First-principles data

When Pb_{Cd} in ordered Cd0.5Zn0.5S (space group No. 115) is calculated with r2SCAN, against HSE06's band edges, the defect's donor level, below the conduction-band bottom is 1.54 eV and the defect's deepest level, from the nearer band edge is 1.00 eV.
When Al_{P} in Be1 Mg1 P4 Si2 (space group No. 82) is calculated with r2SCAN, against HSE06's band edges, the defect's donor level, below the conduction-band bottom is 1.13 eV and the defect's deepest level, from the nearer band edge is 0.84 eV.
We ran r2SCAN, against HSE06's band edges on Re_{Ge} in Be1 Ge2 N4 Zn1 (space group No. 82) and found that its defect's donor level, below the conduction-band bottom is 1.14 eV, its defect's acceptor level, above the valence-band top is 3.53 eV and its defect's deepest level, from the nearer band edge is 1.61 eV.
We ran r2SCAN, against HSE06's band edges on Se_{i} in Cd2 Ge1 P4 Si1 (space group No. 82) and found that its defect's donor level, below the conduction-band bottom is 1.49 eV, its defect's acceptor level, above the valence-band top is 1.92 eV and its defect's deepest level, from the nearer band edge is 0.59 eV.
When Cu_{i} in As1 In1 Si1 (space group No. 44) is calculated with a hydrogen-like model (on r2SCAN+rVV10's band mass) (remark: a hydrogen-like estimate), the defect's donor level, below the conduction-band bottom is 0.02 eV and the defect's deepest level, from the nearer band edge is 0.02 eV.
When Cr_{In} in silver mercury indium sulfide AgHg2InS4 (space group No. 8) is calculated with r2SCAN+rVV10, against HSE06's band edges, the defect's donor level, below the conduction-band bottom is 0.26 eV, the defect's deepest level, from the nearer band edge is 0.26 eV, the peak of the defect's emission is 0.21 eV and the defect's classical barrier to capture is 0.05 eV.
When Fe_{In} in indium sulfide InS (space group No. 58) is calculated with r2SCAN, against HSE06's band edges, the defect's donor level, below the conduction-band bottom is 1.77 eV, the defect's acceptor level, above the valence-band top is 1.20 eV and the defect's deepest level, from the nearer band edge is 1.00 eV.